DFT results

Q: What does r2SCAN+U+rVV10 give for CoNaCsBr4 (#11)?
A: The volume of the conventional unit cell (Z = 2) is 455.3 Å³ and the volume per atom is 32.52 Å³.

Task: estimate the DFT-PBEsol result for Al2Ag3Cu3 (#189).
Answer: volume of the unit cell 114.2 Å³ and number of atoms in the cell 8

Task: estimate the optPBE-vdW result for ordered Cs0.5Na0.5MgSb0.75As0.25 (#107).
Answer: cell volume V 803.1 Å³ and number of atoms in the cell 24

Task: estimate the DFT-r2SCAN result for NiMnTe (F-43m).
Answer: volume of the unit cell 214.9 Å³ and number of atoms in the cell 12

Q: What does DFT-r2SCAN give for PbInSb (#186)?
A: The unit-cell volume is 191.0 Å³ and the number of atoms in the cell is 6.

Q: What does DFT-PBEsol give for Zn12RbCs2As9 (#65)?
A: The cell volume (Z = 2) is 1072 Å³.

Q: What does DFT-PBE give for Ag5TlTe3 (#11)?
A: The volume of the conventional unit cell (Z = 2) is 468.0 Å³.

Q: What does DFT-PBEsol give for Pd7Fe2 (#69)?
A: The cell volume (Z = 4) is 505.3 Å³.

Task: estimate the rVV10 result for VS2 (#194).
Answer: cell volume 211.6 Å³, number of atoms in the cell 12 and volume per atom 17.63 Å³

Q: What does DFT-PBEsol give for HfZr3S8 (P-4m2)?
A: The unit cell volume is 239.2 Å³ and the number of formula units Z is 1.

Q: What does DFT-PBE give for wurtzite CuI (#186)?
A: The unit cell volume is 112.4 Å³ and the number of formula units Z is 2.

Task: estimate the DFT-r2SCAN result for Sn3O4 (#14).
Answer: unit cell volume (14 atoms) 235.1 Å³